{"formula": "GaRh2SiY", "sg": "P4/nmm", "xc": "PBEsol+DMFT", "electronic heat capacity coefficient γ [mJ/(mol K²)]": 6.965}
{"formula": "Au3Ga", "sg": "I4/mcm", "xc": "r2SCAN", "energy above hull [meV/atom]": 59, "cohesive energy [eV/atom]": 3.33, "states at Fermi level [per eV per atom]": 0.29, "unenhanced Sommerfeld coefficient [mJ/(mol K²)]": 2.76, "density [g/cm³]": 15.89, "formation energy with spin-orbit coupling [eV/atom]": -0.061}
{"formula": "rocksalt ClCs", "experiment": "ClCs (sII): heat capacity = 52.5 J/(mol K) (298.15 K)", "xc": "r2SCAN+rVV10", "isochoric heat capacity (50 K) [J/(mol K)]": 31.8, "isochoric heat capacity (100 K) [J/(mol K)]": 43.6, "isochoric heat capacity (200 K) [J/(mol K)]": 48.2, "isochoric heat capacity (298 K) [J/(mol K)]": 49.2, "isochoric heat capacity (600 K) [J/(mol K)]": 49.6, "isochoric heat capacity (1000 K) [J/(mol K)]": 49.8}
{"formula": "Ti6Ge5", "sg": "Ibam", "xc": "ab initio molecular dynamics (r2SCAN, at a learned potential's melting point)", "heat of fusion by ab initio dynamics [kJ/mol]": 397, "change of volume on melting [%]": 8.6, "volume of the crystal at the calculated melting point, by ab initio dynamics [Å³ per atom]": 17.40, "density of the melt at the calculated melting point, by ab initio dynamics [g/cm³]": 5.20, "mean diffusion coefficient of the melt's atoms at the calculated melting point, by ab initio dynamics [10⁻⁵ cm²/s]": 2.9, "density of states at the Fermi level of the melt at the calculated melting point, by ab initio dynamics [per eV and atom]": 0.94}
{"formula": "La3Pd8Zn", "sg": "R3m", "xc": "r2SCAN", "energy above hull [meV/atom]": 87, "cohesive energy [eV/atom]": 4.59, "states at Fermi level [per eV per atom]": 0.38, "unenhanced Sommerfeld coefficient [mJ/(mol K²)]": 10.7, "density [g/cm³]": 9.53}
{"formula": "Cu3TaTe4", "sg": "P-43m", "xc": "harmonic phonons in HSE06 (as a correction to r2SCAN's)", "vibrational entropy at 298 K by HSE06 [J/(mol K)]": 328.8, "harmonic heat capacity at 298 K by HSE06 [J/(mol K)]": 192.0, "ratio of the lowest phonon gap's upper edge to its lower (1 if there is no gap) by HSE06": 1.13, "highest phonon at Γ without the LO shift by HSE06 [cm⁻¹]": 227, "most imaginary phonon (negative, or 0 if there is none) by HSE06 [cm⁻¹]": 0, "lowest optical phonon at Γ (negative if imaginary) by HSE06 [cm⁻¹]": 60}
{"formula": "AlBNaSiOx glass (Al:B:Na:Si = 53:26:12:9)", "xc": "r2SCAN+rVV10", "remark": "a learned potential made the glass", "vibrational entropy at 300 K [k_B per atom]": 1.76, "zero-point energy [meV/atom]": 99.9}
{"formula": "CrN2Zn", "sg": "Pna21", "xc": "r2SCAN", "isochoric heat capacity (50 K) [J/(mol K)]": 10.8, "isochoric heat capacity (100 K) [J/(mol K)]": 30.0, "isochoric heat capacity (200 K) [J/(mol K)]": 58.0, "isochoric heat capacity (298 K) [J/(mol K)]": 74.4, "isochoric heat capacity (600 K) [J/(mol K)]": 92.0, "isochoric heat capacity (1000 K) [J/(mol K)]": 96.8}
{"formula": "Si:H glass (35 at.% H, density 2.146 g/cm³)", "xc": "r2SCAN+rVV10", "remark": "a learned potential made the glass", "vibrational entropy at 300 K [k_B per atom]": 1.86, "zero-point energy [meV/atom]": 113}
{"formula": "F6Ge2Mn", "sg": "P21/c", "xc": "r2SCAN+U", "isochoric heat capacity (50 K) [J/(mol K)]": 61.2, "isochoric heat capacity (100 K) [J/(mol K)]": 113.4, "isochoric heat capacity (200 K) [J/(mol K)]": 171.9, "isochoric heat capacity (298 K) [J/(mol K)]": 195.3, "isochoric heat capacity (600 K) [J/(mol K)]": 216.0, "isochoric heat capacity (1000 K) [J/(mol K)]": 221.4}
{"formula": "AlGa3Pd2Sc2", "sg": "Cm", "xc": "r2SCAN", "energy above hull [meV/atom]": 44, "cohesive energy [eV/atom]": 4.34, "states at Fermi level [per eV per atom]": 0.40, "unenhanced Sommerfeld coefficient [mJ/(mol K²)]": 7.44, "density [g/cm³]": 6.63}
{"formula": "Ag4Ga2La3", "sg": "C2/m", "xc": "r2SCAN", "energy above hull [meV/atom]": 42, "cohesive energy [eV/atom]": 3.65, "states at Fermi level [per eV per atom]": 0.83, "unenhanced Sommerfeld coefficient [mJ/(mol K²)]": 17.64, "density [g/cm³]": 7.49}